First-principles data

Formula	Symmetry	Method	Largest altermagnetic splitting [eV]	Mean altermagnetic splitting [eV]	Lead of the best altermagnetic order over the best other [meV per magnetic atom]
Ni2SnO4	Cmmm	r2SCAN+U	0.47	0.078	1.2